compound	symmetry	theory	remark	result
Ba₅Zn₆	P6̄m2	DFT (PBEsol)	-	unit cell volume (11 atoms) 320.2 Å³
CuPtGaO₄	Imma	r2SCAN meta-GGA	-	unit cell volume (28 atoms) 309.1 Å³; volume per atom 11.04 Å³
CaMgAlPN4	Pc	r2SCAN meta-GGA	-	unit cell volume 189.4 Å³; number of formula units Z 2; volume per atom 11.84 Å³
ZnSnSb₂	I4̄2d	r2SCAN meta-GGA	-	unit cell volume (Z = 4) 504.8 Å³; volume per atom 31.55 Å³
Sr₅Ca₃	Cmmm	r2SCAN meta-GGA	-	unit cell volume 821.6 Å³; number of formula units Z 2
K₃CdO	Cm	r2SCAN+rVV10	-	unit cell volume (20 atoms) 650.8 Å³
RbKI₂O₄F₄	P2₁	r2SCAN+rVV10	-	unit cell volume 413.5 Å³; number of atoms in the cell 24
LaMn₂SbAs	Cmcm	PET-OMat-S (machine-learned potential)	doubtful: it relaxed to a cell whose proportions differ from the given one's by over 8%	unit cell volume 402.5 Å³; number of atoms in the cell 20
NaLaSeTe	R3m	PET-MAD-S 1.6 (machine-learned potential)	-	unit cell volume (hexagonal axes) 374.8 Å³; number of formula units Z 3
MgAcSnBr	R3̄m	rVV10	-	unit cell volume (hexagonal axes, Z = 6) 799.9 Å³
CaTh₄N₄	P2/m	r2SCAN meta-GGA	-	unit cell volume (Z = 4) 690.5 Å³
BeZn₂Se₃	Imm2	DFT (PBEsol)	-	unit cell volume 244.5 Å³; number of formula units Z 2; volume per atom 20.38 Å³
TiIn3	I4/mmm	r2SCAN meta-GGA	-	unit cell volume 168.1 Å³; number of atoms in the cell 8; volume per atom 21.01 Å³
fcc Au	-	r2SCAN meta-GGA	-	unit cell volume 70.31 Å³; number of atoms in the cell 4; volume per atom 17.58 Å³
Sr₂Pd₃CuZn₄	P4̄m2	r2SCAN meta-GGA	-	unit cell volume 195.1 Å³; number of atoms in the cell 10
Pt₃TaTeSe₇	Pm	r2SCAN+D3(BJ)	-	unit cell volume 272.1 Å³; number of atoms in the cell 12; volume per atom 22.67 Å³